Simulation summary

[DFT-r2SCAN] Hf3PdPt2In2Al [Amm2]: elastic constant (C11) = 187 GPa, elastic constant (C12) = 112 GPa, elastic constant (C13) = 131 GPa, elastic constant (C22) = 257 GPa, elastic constant (C23) = 102 GPa, elastic constant (C33) = 251 GPa
[DFT-r2SCAN] Ti3NbB4 [No. 6]: elastic constant (C11) = 446 GPa, elastic constant (C12) = 82.7 GPa, elastic constant (C13) = 119 GPa, elastic constant (C22) = 546 GPa, elastic constant (C23) = 104 GPa, elastic constant (C33) = 458 GPa
[DFT-r2SCAN] Fe3Zn5 [Cmmm]: elastic constant (C11) = 164 GPa, elastic constant (C12) = 92.5 GPa, elastic constant (C13) = 129 GPa, elastic constant (C22) = 180 GPa, elastic constant (C23) = 91.8 GPa, elastic constant (C33) = 164 GPa
[DFT-r2SCAN] MgCdS2 [I-42d]: elastic constant (C11) = 73.6 GPa, elastic constant (C12) = 53.1 GPa, elastic constant (C13) = 53.0 GPa, elastic constant (C33) = 74.3 GPa, elastic constant (C44) = 28.4 GPa, elastic constant (C66) = 28.5 GPa
[DFT-r2SCAN] Zr3NiRh2Al3 [No. 189]: elastic constant (C11) = 234 GPa, elastic constant (C12) = 94.7 GPa, elastic constant (C13) = 139 GPa, elastic constant (C33) = 191 GPa, elastic constant (C44) = 88.6 GPa
[DFT-r2SCAN] Sr2CaAu6 [No. 191]: elastic constant (C11) = 119 GPa, elastic constant (C12) = 94.9 GPa, elastic constant (C13) = 35.9 GPa, elastic constant (C33) = 56.2 GPa, elastic constant (C44) = 20.1 GPa
[DFT-r2SCAN] BaGa2Ge2O8 [No. 15]: elastic constant (C11) = 121 GPa, elastic constant (C12) = 40.2 GPa, elastic constant (C13) = 60.8 GPa, elastic constant (C22) = 145 GPa, elastic constant (C23) = 47.1 GPa, elastic constant (C33) = 102 GPa
[r2SCAN+rVV10] Ca3As2P [No. 189]: elastic constant (C11) = 100 GPa, elastic constant (C12) = 37.1 GPa, elastic constant (C13) = 25.1 GPa, elastic constant (C33) = 113 GPa, elastic constant (C44) = 34.9 GPa
[r2SCAN+rVV10] MnInAlSe4 [No. 82]: elastic constant (C11) = 50.3 GPa, elastic constant (C12) = 24.4 GPa, elastic constant (C13) = 32.9 GPa, elastic constant (C33) = 52.6 GPa, elastic constant (C44) = 27.6 GPa, elastic constant (C66) = 21.5 GPa
[DFT-r2SCAN] La2In3Ge3 [No. 47]: elastic constant (C44) = 35.0 GPa, elastic constant (C55) = 30.7 GPa, elastic constant (C66) = 36.2 GPa
[DFT-r2SCAN] Mg2Pd9Zn [P4/mmm]: elastic constant (C11) = 177 GPa, elastic constant (C12) = 137 GPa, elastic constant (C13) = 138 GPa, elastic constant (C33) = 179 GPa, elastic constant (C44) = 63.3 GPa, elastic constant (C66) = 62.7 GPa
[DFT-r2SCAN] CaTi2TeO8 [C2/m]: elastic constant (C11) = 115 GPa, elastic constant (C12) = 53.8 GPa, elastic constant (C13) = 5.0 GPa, elastic constant (C22) = 352 GPa, elastic constant (C23) = 149 GPa, elastic constant (C33) = 275 GPa
[DFT-r2SCAN] Na4SiO4 [No. 2]: elastic constant (C24) = 9.3 GPa, elastic constant (C25) = 5.4 GPa, elastic constant (C26) = 3.8 GPa, elastic constant (C34) = -11.8 GPa, elastic constant (C35) = -1.1 GPa, elastic constant (C36) = 4.3 GPa
[DFT-r2SCAN] YSc3Al4 [No. 51]: elastic constant (C44) = 69.1 GPa, elastic constant (C55) = 31.8 GPa, elastic constant (C66) = 80.3 GPa
[r2SCAN+rVV10] CrNbSe5 [No. 11]: elastic constant (C46) = -8.3 GPa
[r2SCAN+rVV10] Mn3CrS8 [No. 166]: elastic constant (C11) = 115 GPa, elastic constant (C12) = 25.3 GPa, elastic constant (C13) = 21.5 GPa, elastic constant (C33) = 28.7 GPa, elastic constant (C44) = 7.4 GPa, elastic constant (C14) = 0.4 GPa
[r2SCAN+U] Co2CrO5 [No. 15]: elastic constant (C46) = -5.3 GPa
[DFT-r2SCAN] CsRb2PuF6 [P21/c]: elastic constant (C46) = 0.5 GPa
[r2SCAN+rVV10] Ba2La4As3N2 [No. 139]: elastic constant (C11) = 112 GPa, elastic constant (C12) = 59.1 GPa, elastic constant (C13) = 27.9 GPa, elastic constant (C33) = 96.4 GPa, elastic constant (C44) = 19.7 GPa, elastic constant (C66) = 48.0 GPa
[DFT-r2SCAN] Y2RuPd3Si4 [P-4m2]: elastic constant (C11) = 241 GPa, elastic constant (C12) = 95.5 GPa, elastic constant (C13) = 109 GPa, elastic constant (C33) = 256 GPa, elastic constant (C44) = 82.2 GPa, elastic constant (C66) = 86.5 GPa
[r2SCAN+rVV10] K4BeP2 [R-3m]: elastic constant (C11) = 36.3 GPa, elastic constant (C12) = 12.8 GPa, elastic constant (C13) = 8.1 GPa, elastic constant (C33) = 50.8 GPa, elastic constant (C44) = 4.5 GPa, elastic constant (C14) = 1.2 GPa
[DFT-r2SCAN] Nb2CoB2 [No. 127]: elastic constant (C11) = 404 GPa, elastic constant (C12) = 169 GPa, elastic constant (C13) = 179 GPa, elastic constant (C33) = 438 GPa, elastic constant (C44) = 235 GPa, elastic constant (C66) = 200 GPa
[r2SCAN+rVV10] SbAsS3 [No. 62] (remark: elastically unstable): elastic constant (C11) = 37.7 GPa, elastic constant (C12) = 23.6 GPa, elastic constant (C13) = 16.4 GPa, elastic constant (C22) = 101 GPa, elastic constant (C23) = 14.3 GPa, elastic constant (C33) = 26.0 GPa
[r2SCAN+U] Tl4Ni7(PO4)6 [No. 8]: elastic constant (C11) = 188 GPa, elastic constant (C12) = 69.4 GPa, elastic constant (C13) = 59.0 GPa, elastic constant (C22) = 171 GPa, elastic constant (C23) = 61.2 GPa, elastic constant (C33) = 165 GPa